Calculated properties

Nb<sub>2</sub>SiAs (No. 194) | rSCAN | electronic DOS in a window of about ±0.2 eV centered on the Fermi energy 0.384 states/eV per atom
B2 MgAg (Pm-3m) | PBE | electronic DOS in a window of about ±0.2 eV centered on the Fermi energy 0.286 states/eV per atom | average Fermi velocity 12.87 10⁵ m/s | free-carrier plasma energy averaged over all directions 8.511 eV | direction-averaged ρλ 9.127 10⁻¹⁶ Ω m²
hcp Sc (P63/mmc) | PBE+SOC | electronic DOS in a window of about ±0.2 eV centered on the Fermi energy 1.940 states/eV per atom | average Fermi velocity 2.346 10⁵ m/s
rhombohedral elemental antimony (No. 166), at 1 GPa | WC (remark: doubtful) | electronic DOS in a window of about ±0.2 eV centered on the Fermi energy 0.100 states/eV per atom